According to DFT-r2SCAN, Al2PbS3 in No. 164 has a cell volume V of 802.1 Å³ and a number of formula units Z of 6.

According to r²SCAN+D3(BJ), HfSnS2Te2 in P3m1 has a cell volume V (6 atoms) of 164.4 Å³.

According to PET-OMat-S (machine-learned potential), Ag5Cu4 in No. 42 has a cell volume V (Z = 4) of 546.4 Å³.

According to rev-vdW-DF2, sudovikovite (platinum diselenide) has a cell volume V of 61.73 Å³, a number of formula units Z of 1 and a volume per atom of 20.58 Å³.

According to DFT-r2SCAN, Ag2Cl8NaPd in No. 10 has a cell volume V (12 atoms) of 282.8 Å³ and a volume per atom of 23.57 Å³.

According to DFT-r2SCAN, BaCdCu2Hg in F222 has a cell volume V (Z = 4) of 463.0 Å³ and a volume per atom of 23.15 Å³.

At the r²SCAN+D3(BJ) level, ZrSnPtSe6 in Cm shows a cell volume V of 436.4 Å³ and a number of atoms in the cell of 18.

At the DFT-r2SCAN level, In2LaO6Sc in No. 1 shows a cell volume V (Z = 2) of 281.2 Å³ and a volume per atom of 14.06 Å³.